{"compound": "TlCu4S3", "space_group": "P4/mmm", "system": "(001) surface, ending in half a plane of Tl over S", "method": "r²SCAN", "vacuum work function [eV]": 3.62}
{"compound": "Mn5Co2", "space_group": "C2/m", "system": "(112) surface", "method": "r²SCAN", "vacuum work function [eV]": 4.60}
{"compound": "Chevrel-phase YbMo6S8", "system": "(11-20) slab, outermost layer half a plane of S, subsurface half a plane of S and Mo", "method": "r²SCAN", "vacuum work function [eV]": 5.25}
{"compound": "hexagonal NdPtSn", "space_group": "P-62m", "system": "(11-21) slab, outermost layer 2 Pt, subsurface 2 Nd", "method": "r²SCAN", "vacuum work function [eV]": 3.44}
{"compound": "orthorhombic BaAg2GaSn", "space_group": "Imm2", "system": "(112) slab, outermost layer Ga, subsurface BaSn", "method": "r²SCAN", "vacuum work function [eV]": 3.50}
{"compound": "hexagonal Ta5S8", "space_group": "P6_3/mmc", "system": "(10-11) slab, outermost layer 2 S, subsurface Ta, 2 S, 2 S and 4 Ta", "method": "r²SCAN", "vacuum work function [eV]": 4.91}
{"compound": "trigonal ordered Sc4.5Al1.5N", "space_group": "P-3m1", "system": "(10-11) slab, outermost layer Sc6N2, subsurface Sc3Al3", "method": "r²SCAN", "vacuum work function [eV]": 3.45}
{"compound": "orthorhombic MoPd3", "space_group": "Pmmn", "system": "(011) slab", "method": "r²SCAN", "vacuum work function [eV]": 4.91}
{"compound": "theta-Ni2Si", "system": "(10-13) slab, nonmagnetic calculation", "method": "r²SCAN", "vacuum work function [eV]": 4.79, "experiment": "Ni2Si (Pnma): work function 4.9 eV"}
{"compound": "MgHfBi", "system": "(100) thin film, ~11 Å thick ({110} of the parent tetragonal lattice), outermost Mg replaced by Hg", "method": "HISS", "vacuum work function [eV]": 4.24}
{"compound": "Na2Sr6Ir", "space_group": "Fm-3m", "system": "(211) surface", "method": "r²SCAN", "vacuum work function [eV]": 2.59}
{"compound": "tetragonal TbMn4Si2", "space_group": "P4_2/mnm", "system": "(100) slab", "method": "r²SCAN", "vacuum work function [eV]": 3.51}
{"compound": "A15 Ta3Sb", "system": "(100) slab, outermost layer Ta, subsurface Ta2Sb", "method": "r²SCAN", "vacuum work function [eV]": 3.65}
{"compound": "PrCuIn", "space_group": "P-62m", "system": "(10-10) surface, ending in Pr over Cu", "method": "r²SCAN", "vacuum work function [eV]": 2.92}
{"compound": "Zr5Al4", "space_group": "P63/mcm", "system": "(10-11) surface, ending in Al over Zr and Al", "method": "r²SCAN", "vacuum work function [eV]": 3.90}
{"compound": "rhombohedral Ta2Co3Ni", "space_group": "R-3m", "system": "(21-31) slab", "method": "r²SCAN", "vacuum work function [eV]": 4.17}